Calculated properties

When Sc6S2OSe6 (Imm2) (-2.4% isotropic strain within the (001) plane) is calculated with DFT-HSE06, the calculated smallest direct gap is 3.342 eV, the energy relative to the unstrained cell is 2.896 meV/atom and the mean in-plane stress, positive in tension is -0.685 GPa.
We ran DFT-r2SCAN on Mg2RhIr2Zn5 (P4/mbm) and found that its unscreened plasma energy of free electrons is 3.87 eV, its least unscreened plasma energy over polarisations is 2.79 eV, its lowest plasmon is 14.83 eV, its sunlight absorbed by an opaque piece is 45 %, its daylight through a 10 nm film is 33 % and its width of hyperbolic range is 0.00 eV.
We ran DFT-HSE06 on HgMgLiAs (F-43m) and found that its density is 6.624 g/cm³, its mean distance to the nearest neighbour is 2.923 Å, its lattice constant a is 6.751 Å and its mean distance from the As site to its 8 nearest neighbours is 2.923 Å.
When AuAgF4 (C2/c) is calculated with r2SCAN+rVV10, the energy of formation is -1.25 eV per atom.
When the point defect V_P in BeSiAsP (Cc) is calculated with r2SCAN with HSE06 band edges, the zero phonon line (electron capture at charge +1) is 0.87 eV, the relaxation energy (electron capture at charge +1) is 0.24 eV, the mean phonon energy (electron capture at charge +1) is 37 meV, the lower bound on the Huang Rhys factor (electron capture at charge +1) is 6.6, the classical barrier to nonradiative capture (electron capture at charge +1) is 0.41 eV and the emission peak if radiative (electron capture at charge +1) is 0.63 eV.
When AlVSeS3 (P21/m) is calculated with r2SCAN+rVV10, the density is 3.19 g/cm³, the energy above competing phases is 191 meV/atom and the cohesive energy is 4.29 eV/atom.
We ran DFT-r2SCAN on Al5Zn4Ag2 (Pbam) and found that its electrons per atom (filled shells, Ag 4d) is 9.7, its band centre from the Fermi level (filled shells, Ag 4d) is -5.86 eV, its electrons per atom (filled shells, Zn 3d) is 9.9, its band centre from the Fermi level (filled shells, Zn 3d) is -8.01 eV, its electrons per atom (filled shells, Al 3p) is 2.6 and its band centre from the Fermi level (filled shells, Al 3p) is -4.20 eV.
When Mn2CoAl (F-43m) is calculated with CHGNet 0.3.0 (machine-learned potential), the lowest optical phonon at the zone centre (negative if imaginary) is 154.9 cm⁻¹.